First-principles data

With r2SCAN, we obtain for In₃ZnPd₃ (R-3m) a minimum Pd–In interatomic distance of 2.75 Å and a minimum Pd–Zn interatomic distance of 2.75 Å.

With r2SCAN, we obtain for Ga₂PtRhFe₂Ti₂ (P-4m2) a minimum Fe–Ga interatomic distance of 2.59 Å, a minimum Ti–Fe interatomic distance of 2.59 Å, a minimum Ti–Rh interatomic distance of 2.59 Å and a minimum Pt–Ga interatomic distance of 2.62 Å.

With r2SCAN, we obtain for RuPu₃Ca₄N₈ (R-3m) a minimum Ru–N interatomic distance of 2.30 Å, a minimum Pu–N interatomic distance of 2.31 Å and a minimum Ca–N interatomic distance of 2.49 Å.

With r²SCAN+rVV10, we obtain for LiKRbI₃ (C2/m) a minimum Li–I interatomic distance of 2.81 Å, a minimum K–I interatomic distance of 3.51 Å and a minimum Rb–I interatomic distance of 3.61 Å.

With r2SCAN, we obtain for Zn₇Mg₄Sc (P3m1) a Zn–Zn nearest-neighbor distance of 2.53 Å, a minimum Mg–Zn interatomic distance of 2.70 Å, a minimum Sc–Zn interatomic distance of 3.01 Å and a Mg–Mg nearest-neighbor distance of 3.06 Å.

Calculations on SnVNi₂ (C2/m) with r2SCAN yield a minimum Ni–Sn interatomic distance of 2.59 Å and a minimum Ni–V interatomic distance of 2.60 Å.

With r²SCAN+rVV10, we obtain for NaH₂I₃ (Cmc2₁) a minimum H–I interatomic distance of 1.64 Å and a minimum Na–I interatomic distance of 3.07 Å.

With r2SCAN, we obtain for chalcopyrite BeSiAs₂ a minimum Be–As interatomic distance of 2.26 Å and a minimum Si–As interatomic distance of 2.36 Å.

With r2SCAN, we obtain for PdAg5Au6 (C2/m) a minimum Ag–Au interatomic distance of 2.87 Å, an Au–Au nearest-neighbor distance of 2.87 Å, a minimum Pd–Au interatomic distance of 2.87 Å and an Ag–Ag nearest-neighbor distance of 2.88 Å.

Calculations on Ti₂Ba₃O₇ (I4/mmm) with r2SCAN yield a minimum Ti–O interatomic distance of 1.94 Å and a minimum Ba–O interatomic distance of 2.76 Å.

Calculations on Pt₂Sc₃Si₃ (Cmcm) with r2SCAN yield a Si–Si nearest-neighbor distance of 2.41 Å, a minimum Pt–Si interatomic distance of 2.42 Å, a minimum Sc–Pt interatomic distance of 2.83 Å and a minimum Sc–Si interatomic distance of 2.84 Å.

Calculations on AlRh₃Hf₂ (P-3m1) with r2SCAN yield a minimum Rh–Al interatomic distance of 2.59 Å and a minimum Hf–Rh interatomic distance of 2.68 Å.

Calculations on Sc4Ni2AlGe4 (C2/m) with r2SCAN yield a minimum Ni–Ge interatomic distance of 2.37 Å, a minimum Al–Ge interatomic distance of 2.66 Å, a minimum Sc–Ge interatomic distance of 2.71 Å and a minimum Sc–Ni interatomic distance of 2.79 Å.

Calculations on Fe₃CuLi₃O₈ (R-3m) with r²SCAN+U yield a minimum Cu–O interatomic distance of 1.94 Å, a minimum Fe–O interatomic distance of 2.03 Å and a minimum Li–O interatomic distance of 2.14 Å.

Calculations on C9H8N2O (P-1) with r²SCAN+rVV10 yield a minimum H–N interatomic distance of 1.02 Å, a minimum C–H interatomic distance of 1.08 Å, a minimum C–O interatomic distance of 1.23 Å and a minimum C–N interatomic distance of 1.32 Å.

With r²SCAN+rVV10, we obtain for Ta₃S₈Br₆ (P-1) a S–S nearest-neighbor distance of 2.08 Å, a minimum Ta–S interatomic distance of 2.43 Å and a minimum Ta–Br interatomic distance of 2.48 Å.

With r2SCAN, we obtain for SnGaAg₄ (Imma) a minimum Ag–Ga interatomic distance of 2.68 Å and a minimum Ag–Sn interatomic distance of 2.97 Å.

With r2SCAN, we obtain for Zn₂Cu₃Ca₄P₅ (P6₃/mmc) a minimum Cu–P interatomic distance of 2.32 Å, a minimum Zn–P interatomic distance of 2.42 Å and a minimum Ca–P interatomic distance of 2.93 Å.

Calculations on Pd2SnTe (P-6m2) with r2SCAN yield a minimum Pd–Sn interatomic distance of 2.75 Å and a minimum Pd–Te interatomic distance of 2.79 Å.

Calculations on Nb₂MgBa₃O₉ (P-3m1) with r2SCAN yield a minimum Nb–O interatomic distance of 1.92 Å, a minimum Mg–O interatomic distance of 2.12 Å and a minimum Ba–O interatomic distance of 2.88 Å.

With r2SCAN, we obtain for Pd₆Fe₂Ge (Fmmm) a minimum Fe–Pd interatomic distance of 2.56 Å and a minimum Pd–Ge interatomic distance of 2.57 Å.

Calculations on Zr4C2TeSe (P-6m2) with r2SCAN yield a minimum Zr–C interatomic distance of 2.35 Å, a minimum Zr–Se interatomic distance of 2.81 Å and a minimum Zr–Te interatomic distance of 2.96 Å.

Calculations on InScNa₂Se₄ (P2/m) with r2SCAN yield a minimum Sc–Se interatomic distance of 2.73 Å, a minimum In–Se interatomic distance of 2.75 Å and a minimum Na–Se interatomic distance of 2.97 Å.

Calculations on AgCs₅PoO₂ (P4/mmm) with r²SCAN+rVV10 yield a minimum Ag–O interatomic distance of 2.01 Å, a minimum Cs–O interatomic distance of 2.92 Å and a minimum Cs–Po interatomic distance of 3.99 Å.

Calculations on ordered SrPd₂As₀.₅P₁.₅ (P-4m2) with r2SCAN yield a minimum Pd–P interatomic distance of 2.42 Å, a minimum Pd–As interatomic distance of 2.50 Å and a minimum Sr–As interatomic distance of 3.27 Å.

Calculations on SnAg (P2₁/m) with r2SCAN yield an Ag–Ag nearest-neighbor distance of 2.90 Å and a minimum Ag–Sn interatomic distance of 2.93 Å.

Calculations on Pt₂Sc₇S₂ (Imm2) with r2SCAN yield a minimum Sc–Pt interatomic distance of 2.64 Å and a minimum Sc–S interatomic distance of 2.67 Å.

With r2SCAN, we obtain for InPtRuZr (I-4m2) a minimum Ru–In interatomic distance of 2.84 Å, a minimum Zr–Pt interatomic distance of 2.84 Å and a minimum Zr–Ru interatomic distance of 2.84 Å.

With r²SCAN+U, we obtain for VMnMgF₆ (P4₂nm) a minimum Mg–F interatomic distance of 1.99 Å, a minimum V–F interatomic distance of 2.08 Å and a minimum Mn–F interatomic distance of 2.10 Å.

With r²SCAN+rVV10, we obtain for BiFrPo₂ (R-3m) a minimum Bi–Po interatomic distance of 3.24 Å and a minimum Fr–Po interatomic distance of 3.92 Å.

With r²SCAN+rVV10, we obtain for Sn₂AgCs₃Cl₉ (P-3m1) a minimum Sn–Cl interatomic distance of 2.62 Å, a minimum Ag–Cl interatomic distance of 2.66 Å and a minimum Cs–Cl interatomic distance of 3.71 Å.

Calculations on Ac₃TlSe₂ (Immm) with r²SCAN+rVV10 yield a minimum Ac–Se interatomic distance of 3.19 Å and a minimum Tl–Ac interatomic distance of 3.24 Å.